{"formula": "threefold vacancy beside Ti and Sc in HfO2 at Δμ(O) = −1 eV", "xc": "VASP (PBEsol, Makov-Payne)", "trap depth E_t for the first electron [eV]": 1.17, "optical depth of the first trapped electron [eV]": 2.08, "effective U [eV]": 0.460, "BE [eV]": 1.42}